DFT results

Q: What does r2SCAN+rVV10 give for αII-oxovanadium(V) phosphate (at 600 K)?
A: The median speed of heat-carrying phonons along the highest-κ direction is 2.9 km/s and the median lifetime of phonons carrying heat along the best-conducting direction is 3.6 ps.

Q: What does r2SCAN meta-GGA give for phosphorus(V) oxide (Fdd2, No. 43) (at 600 K)?
A: The median group velocity vg of the heat carriers is 2.6 km/s.

Task: estimate the r2SCAN+rVV10 result for Ba3In2As4 (C2/m, No. 12) (at 300 K).
Answer: median heat-carrier speed in the least thermally conductive direction 0.98 km/s and median lifetime of heat-carrying phonons along the direction of lowest thermal conductivity 12 ps

Q: What does r2SCAN meta-GGA give for protoenstatite (magnesium metasilicate) (at 300 K)?
A: The median heat-carrier speed in the least thermally conductive direction is 2.7 km/s and the median lifetime of heat-carrying phonons along the direction of lowest thermal conductivity is 4.3 ps.

Q: What does r2SCAN+rVV10 give for CsPdTe (C2/m) (at 300 K)?
A: The median speed of heat-carrying phonons along the highest-κ direction is 1.5 km/s and the median lifetime of phonons carrying heat along the best-conducting direction is 4.7 ps.

Q: What does r2SCAN+rVV10 give for HfSnSe4 (C2/m) (at 300 K)?
A: The median heat-carrier speed in the least thermally conductive direction is 1.2 km/s and the median lifetime of heat-carrying phonons along the direction of lowest thermal conductivity is 53 ps.

Q: What does r2SCAN meta-GGA give for K3NpO4(OH)2·2H2O (P2_1/c, No. 14) (at 300 K)?
A: The median group velocity vg of the heat carriers is 1.9 km/s and the median phonon scattering time for heat-carrying modes is 4.2 ps.

Q: What does r2SCAN meta-GGA give for scandium carbodiimide (R-3c, No. 167) (at 600 K)?
A: The median group velocity vg of the heat carriers is 3.1 km/s.

Q: What does r2SCAN+U+rVV10 give for MoO(PO4) (P4/n, No. 85) (at 600 K)?
A: The median heat-carrier speed in the least thermally conductive direction is 2.1 km/s and the median lifetime of heat-carrying phonons along the direction of lowest thermal conductivity is 4.1 ps.

Q: What does r2SCAN+rVV10 give for hafnium tritelluride (P2_1/m, No. 11) (at 600 K)?
A: The median heat-carrier speed in the least thermally conductive direction is 0.99 km/s and the median lifetime of heat-carrying phonons along the direction of lowest thermal conductivity is 36 ps.

Q: What does r2SCAN meta-GGA give for RbLiO (Pnma, No. 62) (at 300 K)?
A: The median heat-carrier speed in the least thermally conductive direction is 1.3 km/s and the median lifetime of heat-carrying phonons along the direction of lowest thermal conductivity is 3.1 ps.

Q: What does r2SCAN meta-GGA give for lithium dihydrogen phosphite (Pna2_1, No. 33) (at 300 K)?
A: The median group velocity vg of the heat carriers is 2.5 km/s.

Q: What does r2SCAN+rVV10 give for K2CaThSe4 (P2/m, No. 10) (at 300 K)?
A: The median heat-carrier speed in the least thermally conductive direction is 1.0 km/s and the median lifetime of heat-carrying phonons along the direction of lowest thermal conductivity is 11 ps.

Q: What does r2SCAN meta-GGA give for Ca4(CN2)N2 (Pnma, No. 62) (at 300 K)?
A: The median group velocity vg of the heat carriers is 3.0 km/s.

Q: What does r2SCAN meta-GGA give for ordered LiNbSe0.5S1.5 (P3m1, No. 156) (at 300 K)?
A: The median speed of heat-carrying phonons along the highest-κ direction is 2.5 km/s and the median lifetime of phonons carrying heat along the best-conducting direction is 10 ps.

Task: estimate the r2SCAN meta-GGA result for ZrCuSiAs-type LaZnAsO (P4/nmm) (at 300 K).
Answer: median heat-carrier speed in the least thermally conductive direction 1.8 km/s and median lifetime of heat-carrying phonons along the direction of lowest thermal conductivity 42 ps

Q: What does r2SCAN meta-GGA give for SrBi3CuS6 (Pmc2_1, No. 26) (at 300 K)?
A: The median speed of heat-carrying phonons along the highest-κ direction is 1.3 km/s and the median lifetime of phonons carrying heat along the best-conducting direction is 5.6 ps.

Q: What does r2SCAN meta-GGA give for Er(SeO3)Cl (Pnma, No. 62) (at 300 K)?
A: The median speed of heat-carrying phonons along the highest-κ direction is 2.2 km/s and the median lifetime of phonons carrying heat along the best-conducting direction is 6.6 ps.

Q: What does r2SCAN+rVV10 give for InSe (C2/m) (at 600 K)?
A: The median speed of heat-carrying phonons along the highest-κ direction is 1.5 km/s and the median lifetime of phonons carrying heat along the best-conducting direction is 10 ps.

Task: estimate the r2SCAN meta-GGA result for ZnAuF5 (P-1, No. 2) (at 300 K).
Answer: median speed of heat-carrying phonons along the highest-κ direction 1.8 km/s and median lifetime of phonons carrying heat along the best-conducting direction 5.3 ps

Q: What does r2SCAN+rVV10 give for Sr4PBr5 (C2/m, No. 12) (at 300 K)?
A: The median speed of heat-carrying phonons along the highest-κ direction is 1.2 km/s and the median lifetime of phonons carrying heat along the best-conducting direction is 7.1 ps.

Task: estimate the r2SCAN meta-GGA result for AgMgRhF6 (P-31c, No. 163) (at 300 K).
Answer: median speed of heat-carrying phonons along the highest-κ direction 1.4 km/s and median lifetime of phonons carrying heat along the best-conducting direction 5.1 ps

Task: estimate the r2SCAN+rVV10 result for tellurium disulfide (C2, No. 5) (at 300 K).
Answer: median speed of heat-carrying phonons along the highest-κ direction 1.8 km/s and median lifetime of phonons carrying heat along the best-conducting direction 7.2 ps

Q: What does r2SCAN+rVV10 give for W3MoTe2Se6 (P-6m2) (at 300 K)?
A: The median heat-carrier speed in the least thermally conductive direction is 1.3 km/s and the median lifetime of heat-carrying phonons along the direction of lowest thermal conductivity is 160 ps.